Calculated properties

r2SCAN+D3(BJ) run on C16H8Br2P2O2 [P2_1/c] (remark: doubtful: the cells may differ in a second way, such as a distortion that only some of them made, so their differences needn't come from the stated change) finished: unit cell volume (60 atoms) = 702.4 Å³
GGA-PBEsol run on Ruddlesden–Popper Ba3Zr2O7 finished: unit cell volume (24 atoms) = 381.3 Å³, volume per atom = 15.89 Å³
MS2 run on BaPtSb2 [P2/m] finished: unit cell volume = 114.7 Å³, number of atoms in the cell = 4
optB88-vdW run on BeZnTe2 [Pmc21] finished: unit cell volume (8 atoms) = 207.1 Å³, volume per atom = 25.89 Å³
PET-MAD-S 1.6 (machine-learned potential) run on zinc blende SiGe finished: unit cell volume = 171.3 Å³, number of atoms in the cell = 8
r2SCAN+U run on Sr2Mn3O8 [C2/m] finished: unit cell volume (26 atoms) = 325.3 Å³
r²SCAN run on Ti2Nb3C [C2/m] finished: unit cell volume = 186.6 Å³, number of atoms in the cell = 12
SevenNet-l3i5 (machine-learned potential) run on EuIr2Si2 [I4/mmm] finished: unit cell volume = 174.9 Å³, number of atoms in the cell = 10
PBE+rVV10L run on In3AsSb2 [Imm2] finished: unit cell volume (12 atoms) = 401.9 Å³
r²SCAN run on Pb3Ge5 [C222] finished: unit cell volume (16 atoms) = 384.6 Å³
GGA-PBE run on B1 hafnium(IV) carbide finished: unit cell volume (8 atoms) = 100.4 Å³
CHGNet 0.3.0 (machine-learned potential) run on Cu2GaAlO4 [Pnnm] finished: unit cell volume (16 atoms) = 172.4 Å³